{"formula": "Cs₃Bi₂V₃O₁₂ (cesium bismuth vanadium oxide)", "sg": "P6₃, no. 173", "xc": "DFT (r2SCAN)", "unit cell volume (40 atoms) [Å³]": 795.2, "volume per atom [Å³]": 19.88}
{"formula": "NdFe₄C₄ (neodymium iron carbide)", "sg": "P4₂/n, no. 86", "xc": "DFT (PBE)", "unit cell volume [Å³]": 179.3, "number of formula units Z": 2}
{"formula": "Mg₂ZnCd₂O₅ (magnesium zinc cadmium oxide)", "sg": "Imm2, no. 44", "xc": "PBEsol+U", "unit cell volume (20 atoms) [Å³]": 268.1, "volume per atom [Å³]": 13.40}
{"formula": "La2SnI8", "sg": "C2/m", "xc": "r2SCAN+rVV10", "unit cell volume [Å³]": 897.8, "number of formula units Z": 2}
{"formula": "AlB₆As₇", "sg": "R3, no. 146", "xc": "SOGGA", "unit cell volume (hexagonal axes) [Å³]": 615.9, "number of formula units Z": 3}
{"formula": "Si₉C", "sg": "R3m, no. 160", "xc": "hybrid DFT (HSE06)", "unit cell volume (hexagonal axes) [Å³]": 543.4, "number of atoms in the cell": 30}
{"formula": "YLuF₆ (yttrium lutetium fluoride)", "sg": "Fm-3m, no. 225", "xc": "DFT (PBEsol)", "unit cell volume (Z = 4) [Å³]": 635.3}
{"formula": "CsPbIBr₂", "sg": "Cmc2₁, no. 36", "xc": "hybrid DFT (HSE06)", "unit cell volume (20 atoms) [Å³]": 853.9}
{"formula": "Li₃(N₃)Br₂", "sg": "C2/m, no. 12", "xc": "DFT (r2SCAN)", "unit cell volume [Å³]": 256.0, "number of formula units Z": 2}
{"formula": "FeB₂ (iron boride)", "sg": "P6/mmm, no. 191", "xc": "optB88-vdW", "unit cell volume (3 atoms) [Å³]": 22.20}
{"formula": "ZrTiS4", "sg": "Imma", "xc": "SevenNet-0 (machine-learned potential)", "unit cell volume [Å³]": 523.4, "number of formula units Z": 4}
{"formula": "LiBiO₃ (lithium bismuth oxide)", "sg": "R-3, no. 148", "xc": "SevenNet-0+D3(BJ) (machine-learned potential)", "unit cell volume (hexagonal axes) [Å³]": 374.5, "number of atoms in the cell": 30, "volume per atom [Å³]": 12.48}